crystal  space group  system  functional  result
VZrAt6  P-31m  -  r²SCAN+rVV10  magnitude of m_s(V) with SOC 2.57 Bohr magnetons
In3Rh4Ta  P4/mmm  -  r²SCAN  Ta 5d electron count per atom (filled states) 3.7; Ta 5d-band center vs. E_F (occupied states) -3.23 eV; Rh 4d electron count per atom (filled states) 8.4; Rh 4d-band center vs. E_F (occupied states) -2.74 eV; In 5s electron count per atom (filled states) 1.0; In 5s-band center vs. E_F (occupied states) -6.95 eV
rocksalt CdS  -  P on the S site (PS)  r²SCAN with HSE06 band edges  unpaired electron count at charge +3 0.00; unpaired electron count at charge +1 0.00; unpaired electron count at charge 0 1; unpaired electron count at charge -1 0.00
SnHf4Ge3Te4  P-42m  -  phonons alone in r²SCAN, at 300 K  electronic mean free path ℓ at T = 300 K calculated with r²SCAN 18.1 nm